Calculated properties

Th2Pd (space group I4/mcm) by r2SCAN meta-GGA => electron-phonon coupling strength 0.65, percentage of the electron-phonon coupling constant λ from the three lowest branches 29 %, superconducting transition temperature 1.8 K, anisotropic superconducting transition temperature 1.9 K, McMillan T_c 2.0 K, Tc (Allen-Dynes) 2.1 K; vs lab value: superconducting temperature 0.85 K (C16)
Zr3Al (space group Pm-3m) by r2SCAN meta-GGA => electron-phonon coupling strength 0.45, percentage of the electron-phonon coupling constant λ from the three lowest branches 30 %, superconducting transition temperature 0.67 K, anisotropic superconducting transition temperature 0.71 K, McMillan T_c 0.75 K, Tc (Allen-Dynes) 0.76 K; vs lab value: superconducting temperature 0.73 K
ordered Zr0.25Ti0.75N (space group Pm-3m) by r2SCAN meta-GGA => electron-phonon coupling strength 0.90, percentage of the electron-phonon coupling constant λ from the three lowest branches 37 %, superconducting transition temperature 15 K, anisotropic superconducting transition temperature 15 K, McMillan T_c 16 K, Tc (Allen-Dynes) 17 K
YScPt2Ga2 (space group P-3m1) by PBEsol+SOC => electron-phonon coupling strength 0.62, percentage of the electron-phonon coupling constant λ from the three lowest branches 57 %, superconducting transition temperature 1.3 K, anisotropic superconducting transition temperature 1.3 K, McMillan T_c 1.6 K, Tc (Allen-Dynes) 1.6 K
BaRu2Ge2 (space group Fddd) by r2SCAN meta-GGA => electron-phonon coupling strength 0.20, percentage of the electron-phonon coupling constant λ from the three lowest branches 21 %, superconducting transition temperature 0.00 K, anisotropic superconducting transition temperature 0.00 K, phonon-enhanced Sommerfeld coefficient 4.7 mJ/(K² mol of formula units), N_↑(E_F) + N_↓(E_F) 0.33 per eV per atom
Ti5Ge3N (space group P6_3/mcm) by r2SCAN meta-GGA => electron-phonon coupling strength 0.37, percentage of the electron-phonon coupling constant λ from the three lowest branches 15 %, superconducting transition temperature 0.24 K, anisotropic superconducting transition temperature 0.25 K, McMillan T_c 0.28 K, Tc (Allen-Dynes) 0.28 K
CaRh3B2 (space group P6/mmm) by r2SCAN meta-GGA => electron-phonon coupling strength 0.14, percentage of the electron-phonon coupling constant λ from the three lowest branches 23 %, superconducting transition temperature 0.00 K, anisotropic superconducting transition temperature 0.00 K, phonon-enhanced Sommerfeld coefficient 2.7 mJ/(K² mol of formula units), N_↑(E_F) + N_↓(E_F) 0.17 per eV per atom
Pd2Sn (space group Pnma) by r2SCAN meta-GGA => electron-phonon coupling strength 0.37, percentage of the electron-phonon coupling constant λ from the three lowest branches 31 %, superconducting transition temperature 0.00 K, anisotropic superconducting transition temperature 0.00 K, phonon-enhanced Sommerfeld coefficient 3.5 mJ/(K² mol of formula units), N_↑(E_F) + N_↓(E_F) 0.36 per eV per atom; vs lab value: superconducting temperature 0.41 K (C37)